Computed values

crystal & symmetry & system & theory & result \\
\hline
NiAs-type ZrTe & P63/mmc & - & DFT-PBEsol & density of electronic states g(E) within roughly 0.2 eV on either side of the Fermi level 0.357 states/eV per atom; basal-plane Drude plasma energy ħω_p 2.650 eV; direction-averaged ρλ 34.48 10⁻¹⁶ Ω m²; ρλ perpendicular to the c-axis 35.80 10⁻¹⁶ Ω m²; ρ$_{0λ}$ along c 32.11 10⁻¹⁶ Ω m² \\
rhombohedral AgAl & R-3m & - & DFT-PBEsol & density of electronic states g(E) within roughly 0.2 eV on either side of the Fermi level 0.279 states/eV per atom; polycrystalline shear modulus in the Voigt-Reuss-Hill approximation 39.99 GPa; aggregate Young's modulus Y (VRH) 106.3 GPa; second-order elastic constant C$_{11}$ 148.9 GPa; second-order elastic constant C$_{12}$ 79.19 GPa; second-order elastic constant C$_{13}$ 72.92 GPa \\
monoclinic InAl$_3$As$_4$ & P2/m & at 7.5 GPa & r2SCAN+D3(BJ) & density of electronic states g(E) within roughly 0.2 eV on either side of the Fermi level 0.197 states/eV per atom \\
tetragonal Pb$_2$TiTaO$_6$ & P4/mmm & on the lattice of Ba2TiTaO6 & DFT-PBE & density of electronic states g(E) within roughly 0.2 eV on either side of the Fermi level 0.276 states/eV per atom; degree of spin polarisation around E$_F$ 50.81 %; largest atomic spin magnetic moment 0.730 μB \\
Zr2Ag & I4/mmm & +0.75% biaxial strain in the (001) plane & AM05 & density of electronic states g(E) within roughly 0.2 eV on either side of the Fermi level 0.592 states/eV per atom; Fermi-surface average of v$_F$ 4.174 10⁵ m/s; strain energy per atom 0.434 meV atom⁻¹; ⟨σ$_∥$⟩ (tension positive) 0.600 GPa \\
hexagonal trinickel nitride & - & - & DFT-PBE & density of electronic states g(E) within roughly 0.2 eV on either side of the Fermi level 0.561 states/eV per atom \\
tetragonal NiCuAl$_2$ & P4/mmm & (110) surface, 10.2 Å film & DFT (LDA) & density of electronic states g(E) within roughly 0.2 eV on either side of the Fermi level 0.333 states/eV per atom \\
beta-BaZn$_2$P$_2$ & - & - & WC & density of electronic states g(E) within roughly 0.2 eV on either side of the Fermi level 0.050 states/eV per atom \\